Task: estimate the r²SCAN result for RuOs3 [P-6m2].
Answer: cell volume V 55.56 Å³ and number of formula units Z 1

Q: What does MACE-MPA-0 (machine-learned potential) give for MnCoNi2Al4 intermetallic [#123]?
A: The cell volume V is 96.65 Å³ and the number of atoms in the cell is 8.

Task: estimate the PBEsol result for H8Zn3P2O12 [P21/c].
Answer: cell volume V 429.7 Å³ and number of formula units Z 2

Q: What does HSE06 give for RbMoF6 (rubidium molybdenum fluoride) [#148]?
A: The conventional cell volume (hexagonal axes, Z = 3) is 425.2 Å³.